When a neutral La vacancy in La1 Pt2 Zn2 (space group P4/mmm, No. 123) (30-atom host supercell, chemical potentials taken from the elemental phases) is calculated with PBEsol, the energy of formation is 4.40 eV.
We ran r2SCAN+rVV10 on Ba1 Pd1 Se2 (space group Cmcm, No. 63) and found that its electron effective mass m* is 0.45 m_0.
We ran CHGNet 0.3.0 (machine-learned potential) on the (112̄0) face of Ba1 O6 Ru1 V1 (space group P312, No. 149) (5.1 Å thick) (remark: not the ground state) and found that its E_surf is 0.21 J m⁻².
When Ca1 O4 Zn3 (space group Amm2, No. 38) is calculated with HSE06, the calculated electronic band gap is 2.84 eV.
We ran r2SCAN+rVV10 on As3 Ge1 Si2 (space group C2/m, No. 12) and found that its elastic stiffness constant C44 is 25.4 GPa, its elastic stiffness constant C55 is 21.0 GPa, its elastic stiffness constant C66 is 27.4 GPa, its elastic stiffness constant C15 is 14.2 GPa, its elastic stiffness constant C25 is 8.0 GPa and its elastic stiffness constant C35 is 21.0 GPa.
When AgCoRuF6 (space group P-31c) is calculated with r2SCAN+U shifted to the HSE06 gap, the calculated optical absorption onset relative to Eg is 1.06 eV, the E_onset (direct absorption, α = 10/μm) is 4.40 eV, the direct absorption coefficient at 589 nm is 0.00 per μm and the photovoltaic efficiency limit of a 0.5 μm film from direct optical transitions is 2.0 %.
We ran r2SCAN+rVV10 on Ag5 P1 Se4 Te2 (space group Amm2, No. 38) and found that its worst-axis resistivity scaling figure of merit ρ0 × λ is 319 ×10⁻¹⁶ Ω m².
We ran LDA on Ge2 Ir2 Sr1 (space group I4/mmm, No. 139) and found that its density is 11.31 g cm⁻³, its energy relative to the most stable decomposition products is -97 meV atom⁻¹ and its density of states at the Fermi energy is 0.27 per eV per atom.
We ran r2SCAN+U on monoclinic cerium tantalate (space group P2₁/c, No. 14) and found that its electron effective mass mn* (density of states) is 2.4 m_0, its effective DOS Nc (T = 300 K) is 9.3e+19 cm^-3, its energy distance to the next-lowest conduction band with the same spin orientation is 0.00 eV, its energy separation to the opposite-spin conduction band minimum is 0.03 eV, its hole DOS effective mass is 22 m_0 and its effective density of states in the valence band at room temperature is 2.6e+21 cm^-3.
When In6 Sc1 Y1 (space group P4/mmm, No. 123) is calculated with r²SCAN, the superconducting pairing gap is 0.14 meV, the London magnetic penetration depth is 40 nm, the coherence length is 810 nm, the phonon-enhanced Sommerfeld coefficient is 15 mJ/(K² mol of formula units), the density of states at the Fermi level for both spins is 0.51 per eV per atom and the unscreened plasma frequency is 6.1 eV.
We ran rev-vdW-DF2 on thiospinel CuV₂S₄ and found that its calculated electronic band gap is 0.00 eV. As measured, it has a band gap of 0 eV (spinel, a metal, no gap).
We ran r²SCAN on As2 Fe1 Nb2 Ru1 (space group Pm, No. 6) and found that its energy above the hull (EAH) is 59 meV atom⁻¹, its energy of cohesion is 5.43 eV atom⁻¹ and its density is 8.36 g cm⁻³.